We ran r2SCAN+rVV10 on Ge2Se3 (P21/c, #14) and found that its density is 4.58 g/cc and its E_coh per atom is 3.48 eV atom⁻¹.
We ran r2SCAN+rVV10 on Sb8O8BrCl3F4 (Pm, #6) and found that its density is 4.40 g/cc, its energy relative to competing phases is 49 meV atom⁻¹ and its E_coh per atom is 3.82 eV atom⁻¹.
When Ba4VN4 (P-1, #2) is calculated with DFT-r2SCAN, the density is 5.30 g/cc, the energy relative to competing phases is 26 meV atom⁻¹ and the E_coh per atom is 4.58 eV atom⁻¹.
When BaPt2P3 (P21/c, #14) is calculated with DFT-r2SCAN, the density is 7.58 g/cc, the energy relative to competing phases is -20 meV atom⁻¹ and the E_coh per atom is 4.97 eV atom⁻¹.
We ran DFT-r2SCAN on Zr3SnO8 (P-43m) and found that its density is 6.41 g/cc, its energy relative to competing phases is 48 meV atom⁻¹ and its E_coh per atom is 6.81 eV atom⁻¹.
When Ca3IrO5 (Pmma) is calculated with DFT-r2SCAN, the density is 5.11 g/cc, the energy relative to competing phases is 37 meV atom⁻¹, the E_coh per atom is 5.52 eV atom⁻¹ and the density of states at the Fermi level is 0.11 per eV per atom.
We ran r2SCAN+rVV10 on AgZnInTe3 (I-42d, #122) and found that its density is 5.88 g/cc, its energy relative to competing phases is 10 meV atom⁻¹ and its E_coh per atom is 2.89 eV atom⁻¹.
When Nd2(CN2)3 (C2/m) is calculated with r2SCAN+rVV10, the density is 4.41 g/cc and the energy relative to competing phases is -300 meV atom⁻¹.
We ran DFT-r2SCAN on PdBe2 (I4/mmm, #139) and found that its density is 6.70 g/cc, its energy relative to competing phases is 95 meV atom⁻¹, its E_coh per atom is 4.25 eV atom⁻¹ and its density of states at the Fermi level is 0.31 per eV per atom.
When Nb0.5Re0.5 (alloy, σ, P42/mnm) is measured, the density is 14.4 g/cm³. We ran DFT-r2SCAN on NbRe (Pm-3m, #221) and found that its density is 14.28 g/cc, its energy relative to competing phases is -83 meV atom⁻¹, its E_coh per atom is 7.25 eV atom⁻¹ and its density of states at the Fermi level is 0.22 per eV per atom.
We ran r2SCAN+rVV10 on amorphous SiO2-Na2O (molar ratio 85.7:14.3) (remark: a learned potential made the glass) and found that its density is 2.39 g/cc.
Measurements on Ga2O3 (corundum, R-3c) find a density of 6.44 g/cm³ (calculated from unit cell). Measurements on Ga2O3 (β, monoclinic, C2/m) find a cohesive energy of 4.9031 eV per atom (0 K). When Ga2O3 (I23, #197) (spin-restricted) is calculated with DFT-r2SCAN, the density is 5.23 g/cc and the E_coh per atom is 4.72 eV atom⁻¹.
We ran DFT-r2SCAN on LuRhH6 (R-3m) and found that its density is 7.493 g/cc, its average nearest-neighbor distance is 1.722 angstrom, its unit cell dimension a is 4.339 angstrom, its lattice parameter c is 11.58 angstrom and its average Lu-site bond length (12 nearest neighbors) is 2.389 angstrom.
When amorphous Hf41Al31Nb18Pb10 oxide is calculated with r2SCAN+rVV10 (remark: a learned potential made the glass), the density is 6.826 g/cc, the Young's modulus (Y) is 122.695 GPa, the mean cation coordination number is 5.632, the mean bond length is 2.050 angstrom and the energy of formation from the elements is -3.228 eV atom⁻¹.
When Rb4ZnP2 (R-3m, #166) is calculated with r2SCAN+rVV10, the density is 2.97 g/cc, the energy relative to competing phases is -83 meV atom⁻¹ and the E_coh per atom is 2.22 eV atom⁻¹.
When CeRh3B (Pm-3m, #221) is calculated with DFT-r2SCAN, the density is 10.24 g/cc, the energy relative to competing phases is -1 meV atom⁻¹ and the E_coh per atom is 6.09 eV atom⁻¹.
We ran DFT-r2SCAN on TaWV2C4 (C2/m, #12) and found that its density is 10.80 g/cc, its average nearest-neighbor distance is 2.096 angstrom, its unit cell dimension a is 9.996 angstrom, its b-axis lattice constant is 3.034 angstrom, its lattice parameter c is 5.295 angstrom and its conventional unit cell angle β is 99.85 deg.
Experimentally, CuBiS2 (emplectite, Pnma) has a density of 6.38 g/cm³. When CuBiS2 (R-3m, #166) is calculated with DFT-r2SCAN, the density is 7.044 g/cc, the average nearest-neighbor distance is 2.655 angstrom, the unit cell dimension a is 3.890 angstrom, the lattice parameter c is 18.17 angstrom and the average Cu-site bond length (6 nearest neighbors) is 2.596 angstrom.
When Hf6CN2 (P-31m, #162) is calculated with DFT-r2SCAN, the density is 13.16 g/cc, the energy relative to competing phases is 108 meV atom⁻¹, the E_coh per atom is 7.22 eV atom⁻¹ and the density of states at the Fermi level is 0.80 per eV per atom.
When BiSbF (P21/c, #14) is calculated with r2SCAN+rVV10, the density is 7.82 g/cc, the energy relative to competing phases is 53 meV atom⁻¹, the E_coh per atom is 3.22 eV atom⁻¹ and the density of states at the Fermi level is 0.09 per eV per atom.
We ran DFT-PBEsol on LuAsTe (P4/nmm, #129) and found that its density is 9.101 g/cc, its average nearest-neighbor distance is 2.924 angstrom, its unit cell dimension a is 3.966 angstrom, its lattice parameter c is 8.756 angstrom and its average Lu-site bond length (9 nearest neighbors) is 3.016 angstrom.
We ran r2SCAN+rVV10 on amorphous Ge37Te39Se24 (remark: a learned potential made the glass) and found that its density is 5.022 g/cc, its Young's modulus (Y) is 21.892 GPa, its average number of nearest neighbors per atom is 2.760, its mean bond length is 2.561 angstrom and its energy of formation from the elements is -0.038 eV atom⁻¹.
When Cr2SnSe5 (Pca21, #29) is calculated with r2SCAN+rVV10, the density is 5.75 g/cc, the energy relative to competing phases is 15 meV atom⁻¹ and the E_coh per atom is 3.73 eV atom⁻¹.
When WTaNbAl9 (Fmm2) is calculated with DFT-r2SCAN, the density is 6.295 g/cc, the average nearest-neighbor distance is 2.690 angstrom, the unit cell dimension a is 5.403 angstrom, the b-axis lattice constant is 8.440 angstrom, the lattice parameter c is 16.21 angstrom and the average W-site bond length (12 nearest neighbors) is 2.794 angstrom.
We ran r2SCAN+rVV10 on U2SbTe (R-3m, #166) and found that its density is 9.84 g/cc, its energy relative to competing phases is 10 meV atom⁻¹, its E_coh per atom is 5.11 eV atom⁻¹ and its density of states at the Fermi level is 0.70 per eV per atom.
We ran r2SCAN+rVV10 on MgSnSb2 (I-42d, #122) and found that its density is 4.67 g/cc, its energy relative to competing phases is 21 meV atom⁻¹ and its E_coh per atom is 2.89 eV atom⁻¹.
When K2MnO4 (Pnma) is measured, the density is 2.8 g/cm³ (296 K). We ran DFT-r2SCAN on K2MnO4 (Pnma, #62) and found that its density is 2.86 g/cc, its energy relative to competing phases is -30 meV atom⁻¹ and its E_coh per atom is 4.15 eV atom⁻¹.
We ran DFT-r2SCAN on MgGa6Sn (Amm2, #38) and found that its density is 6.01 g/cc.
We ran DFT-r2SCAN on Ti5Rh4Cu (P4/mmm) (remark: elastically unstable) and found that its density is 8.09 g/cc.
When PbSb3 (R-3m) is calculated with DFT-r2SCAN, the density is 7.296 g/cc, the average nearest-neighbor distance is 2.918 angstrom, the unit cell dimension a is 8.773 angstrom, the lattice parameter c is 11.73 angstrom and the average Pb-site bond length (6 nearest neighbors) is 3.214 angstrom.
When SrLa4Co2 (P-1, #2) is calculated with DFT-r2SCAN, the density is 5.25 g/cc.
When Mg4CdTe5 (P3m1) is calculated with DFT-r2SCAN, the density is 4.13 g/cc, the energy relative to competing phases is 1 meV atom⁻¹ and the E_coh per atom is 2.89 eV atom⁻¹.